DFT results

3C-silicon carbide, defect pair of a silicon vacancy defect and a hydrogen interstitial defect | HSE06 (remark: v_Si–H_i(+1) can rearrange into a lower defect; v_Si–H_i can rearrange into a lower defect) | total spin moment for q = +1: 0 Bohr magnetons
V3RhC (C2/m) | r²SCAN | avg. Bader vol. (V): 10.2 Å³ | avg. Bader vol. (Rh): 19.0 Å³ | avg. Bader vol. (C): 10.8 Å³
C12H16ClN (P2_1) | r²SCAN+rVV10 | DOS effective mass md* of the conduction band: 13 m_0 | electron effective density of states (Nc) at 300 K: 1.2e+21 cm⁻³ | energy separation to the next conduction band: 0.00 eV | hole effective mass mp*: 5.0 m_0 | valence-band density-of-states effective mass: 4.6 m_0 | effective density of states in the valence band at 300 K: 2.4e+20 cm⁻³
I-42d MgGeP2(110) on P-4m2 Si3Ge(112) [diamond structure (110)] | r²SCAN+rVV10 | work of separation W_sep: 2.42 J/m^2 | minimum distance across the interface: 2.24 Å | interfacial dipole shift: -0.51 eV
strontium cobalt titanium oxide (Sr2CoTiO6) (Fm-3m) | r²SCAN+U | electric field gradient Vzz at O: 10.3 ×10²¹ V/m² | ηQ(O): 0.15 | unsigned quadrupole coupling constant (QCC) of O: 6.38 MHz | O NQR frequency ν_NQR (highest line): 1.90 MHz
PbFCl-type neodymium oxychloride, substitutional iron on the neodymium site | r²SCAN with HSE06 band edges | ZPL position for hole capture by a center of charge -1: 3.12 eV | lattice relaxation energy for hole capture by the -1 charge state: 1.24 eV | ⟨ħω⟩ (h⁺ capture, initial q = -1): 56 meV | lower bound on the HR factor for hole capture at charge -1: 22.1 | Eem (radiative h⁺ capture, initial charge -1): 1.88 eV
Al2Se2S (Imm2) | r²SCAN+rVV10 and r²SCAN (remark: signs depend on the cell's orientation) | e15: 0.14 C m⁻² | e24: 0.29 C m⁻² | e31: 0.05 C m⁻² | e32: 0.09 C m⁻² | e33: 0.00 C m⁻²
Ca4N2BrI (R-3m) | PET-MAD-S 1.6 (machine-learned potential) | elastic modulus C44: 33.18 GPa | VRH Poisson's ratio: 0.214 | polycrystalline longitudinal sound velocity: 5.317 km s⁻¹ | polycrystalline transverse sound velocity: 3.207 km s⁻¹ | ΘD (elastic): 379.2 K
SrLaAsSe (R3m), at 600 K | r²SCAN+rVV10 | median free path ℓ of the phonons that carry heat: 20 nm | median phonon group velocity (heat-carrying modes): 1.9 km s⁻¹ | median relaxation time τ of the heat carriers: 9.4 ps
Ba4PbTeSe4 (I4/m), on the lattice of Sr4PbTeSe4 | r²SCAN | static dielectric constant κ: 17.9
Mg4Te3S (P-43m) | PBEsol | bulk modulus: 41 GPa
Cr2Ru3Cu intermetallic (P4/mmm) | PBEsol+DMFT | largest persistent d-electron local moment in the paramagnet: 0.407 Bohr magnetons | largest instantaneous d-shell magnetic moment: 2.063 Bohr magnetons | mass enhancement m*/m: 1.297
chromium tungsten nitride (CrWN2) (R3m), spins up-up-down | r²SCAN-L | average DOS within approximately ±0.4 eV of the Fermi level: 0.434 states/eV per atom | degree of spin polarisation around EF: -15.84 % | maximum site-projected spin moment: 2.822 Bohr magnetons
Si21.7Sr8.6B7.1O62.6 glass | r²SCAN with HSE06's shift (remark: a learned potential made the glass) | computed Tauc-plot optical bandgap: 6.586 eV | refractive index (633 nm): 1.548
sodium thallium calcium bromide (NaTlCa2Br6) (R3) | r²SCAN+rVV10 | effective mass of electrons: 0.87 m_0
Na2Ni2O5 (P1) | r²SCAN+U | atomic volume: 10.7 Å^3/atom